First-principles data

Measurements on KMnO4 (Pnma) find a formation enthalpy of -192.9 kcal/mol (291 K). At the r2SCAN meta-GGA level, potassium permanganate (No. 62) shows a formation energy from the elements of -1.56 eV/atom.

At the r²SCAN+rVV10 level, rhombohedral BiSbTeSe$_{2}$ (R3m, rhombohedral) shows a formation energy from the elements of -0.27 eV/atom.

In experiments on CaZn2 (Imma), the formation enthalpy is -22.5 kcal/mol (298 K). At the r²SCAN+rVV10 level, orthorhombic CaZn$_{2}$ (Imma, orthorhombic) shows a formation energy from the elements of -0.31 eV/atom.

At the r2SCAN meta-GGA level, orthorhombic Ni$_{2}$Sb (Pnma, orthorhombic) shows a formation energy from the elements of -0.02 eV/atom.

In experiments on KClO4 (Pnma), the formation enthalpy is -0.7459 eV/atom (single crystal, 298 K). According to DFT (PBE), cubic potassium chlorate(VII) (KClO$_{4}$) (F$\bar{4}$3m, cubic) has a formation energy from the elements of -0.58 eV/atom.

At the r²SCAN+rVV10 level, monoclinic Mg$_{5}$Sb$_{2}$Br$_{4}$ (C2, monoclinic) shows a formation energy from the elements of -1.00 eV/atom.

According to DFT (PBE), hexagonal Ca$_{6}$YPt$_{3}$ (P6$_{3}$mc, hexagonal) has a formation energy from the elements of -0.74 eV/atom.

According to rev-vdW-DF2, inverse perovskite Ti$_{3}$InC has a formation energy from the elements of -0.60 eV/atom.

At the r2SCAN meta-GGA level, PaGeSb (P4/nmm) shows a formation energy from the elements of -0.42 eV/atom.

According to r2SCAN meta-GGA, tetragonal ReGa$_{2}$Al (P4$_{2}$/mnm, tetragonal) has a formation energy from the elements of -0.08 eV/atom.

According to DFT-LDA, GaAlO3 (I4/mcm) has a formation energy from the elements of -2.32 eV/atom.

In experiments on AgBr (Fm-3m), the formation enthalpy is -23.9 kcal/mol (298 K). According to HSE06+D3, rock salt silver(I) bromide has a formation energy from the elements of -0.43 eV/atom.